Computed values

According to r²SCAN+U, Ce$_{3}$WO$_{6}$Cl$_{3}$ [P6$_{3}$/m] has a computed E$_{gap}$ of 1.5 eV. According to GW (G0W0 from r²SCAN), pyrite-type MgSe2 [Pa-3] has a computed E$_{gap}$ of 3.2 eV. According to HSE06+D3, NaMg$_{2}$BiTe [Pnma] has a computed E$_{gap}$ of 1.4 eV. According to r²SCAN, Al$_{2}$WO$_{6}$ [P-31m] has a computed E$_{gap}$ of 2.8 eV.